DFT results

With r2SCAN, we obtain for Ti6NbIn (space group Pm-3) a largest local spin moment inside an integration sphere of 0.52 μ_B.
Calculations on La2Rh4As3P (space group P-4m2) with r2SCAN yield a largest local spin moment inside an integration sphere of 0.30 μ_B.
Calculations on Ce3AgSiS7 (space group P63) with r2SCAN yield a largest local spin moment inside an integration sphere of 0.99 μ_B, an average spin splitting in the highest 1 eV of occupied states of 0.001 eV and a mean spin splitting ⟨ΔEs⟩ of the empty bands (lowest 1 eV) of 0.004 eV.
Calculations on NiP2O6 (space group C2/c) with r²SCAN+U yield a largest local spin moment inside an integration sphere of 1.75 μ_B and an energy of the lowest competing magnetic order relative to the lowest altermagnetic order of -1.3 meV per magnetic atom.
Calculations on CrVS3 (space group P21/m) with r2SCAN yield a largest local spin moment inside an integration sphere of 2.69 μ_B.
Calculations on Zr6CrSb2 (space group P-62m) with r2SCAN yield a largest local spin moment inside an integration sphere of 2.63 μ_B.
Calculations on MnCoRhAl (space group F-43m) with r2SCAN yield a largest local spin moment inside an integration sphere of 3.65 μ_B.
With r²SCAN+U+rVV10, we obtain for rubidium manganese tribromide (space group P63/mmc) a largest local spin moment inside an integration sphere of 4.53 μ_B and an energy of the lowest competing magnetic order relative to the lowest altermagnetic order of -0.5 meV per magnetic atom. When it is measured, the ordered moment is 3.6 μB (CsNiCl3 type, for Mn, extrapolated to 0 K, neutron diffraction).
Calculations on Fe4CuZn5 (space group P4/mmm) with r2SCAN yield a largest local spin moment inside an integration sphere of 2.73 μ_B.
With r²SCAN+U+rVV10, we obtain for FeHfBr6 (space group C2/c) a largest local spin moment inside an integration sphere of 3.64 μ_B.
With r2SCAN, we obtain for Rb2TcClF5 (space group I4mm) a largest local spin moment inside an integration sphere of 1.69 μ_B.
With r²SCAN+rVV10, we obtain for K3Ac3US8 (space group R-3m) a largest local spin moment inside an integration sphere of 1.92 μ_B.
With r²SCAN+U, we obtain for NiSbAsO6 (space group P-31c) a largest local spin moment inside an integration sphere of 1.76 μ_B, an average spin splitting in the highest 1 eV of occupied states of 0.013 eV, a mean spin splitting ⟨ΔEs⟩ of the empty bands (lowest 1 eV) of 0.011 eV and an energy of the lowest competing magnetic order relative to the lowest altermagnetic order of 1.9 meV per magnetic atom.
Calculations on BaCrTeO6 (space group C2) with r2SCAN yield a largest local spin moment inside an integration sphere of 1.64 μ_B.